## double perovskite Sr₂CoReO₆
r2SCAN results
cell volume V: 243.6 Å³
number of formula units Z: 2
volume per atom: 12.18 Å³

## AgCu₂Bi (Pmmn)
PET-OMat-S (machine-learned potential) results
cell volume V (8 atoms): 145.4 Å³

## Ga₉NAs₈ (P31m)
r2SCAN results
cell volume V: 381.8 Å³
number of formula units Z: 1

## HfZrTi₂Ta₄Ge₄ (Amm2)
PBEsol results
cell volume V: 417.9 Å³
number of atoms in the cell: 24

## VS2 (P-3m1)
PBE+D3(BJ) results
cell volume V (Z = 1): 47.89 Å³

## NbZrTiN₃ (P3m1)
PET-OMat-S (machine-learned potential) results
cell volume V: 65.46 Å³
number of atoms in the cell: 6

## RuNi₂Al₃ (P4/mmm)
HSE06 results
cell volume V (6 atoms): 73.77 Å³
volume per atom: 12.29 Å³

## Cu₃PSe₄ (Pmn2₁)
r2SCAN results
cell volume V (16 atoms): 326.4 Å³
volume per atom: 20.40 Å³

## Cs₈Fe₈SnSi₁₅O₄₈ (P1)
r²SCAN+U results
cell volume V (80 atoms): 1333 Å³
volume per atom: 16.66 Å³

## In₂Cr₂TiS₆ (C2/m)
r2SCAN results
cell volume V (Z = 2): 466.0 Å³

## RhTiTe₄ (C2/m)
r²SCAN+rVV10 results
cell volume V (Z = 2): 319.7 Å³

## Si₂H₆Cl₅SeTa (Cmc2₁)
rVV10 results
cell volume V: 1164 Å³
number of formula units Z: 4

## RbZnCl₃ (Pnma)
r²SCAN+rVV10 results
cell volume V (Z = 4): 489.6 Å³

## MgHf (R3̄m)
r2SCAN results
cell volume V (hexagonal axes, 6 atoms): 130.9 Å³

## SrCaAgSb (F4̄3m)
PBEsol results
cell volume V: 445.8 Å³
number of atoms in the cell: 16

## CsGaSe₂ (C2/c)
PBE results
cell volume V: 588.3 Å³
number of atoms in the cell: 16
volume per atom: 36.77 Å³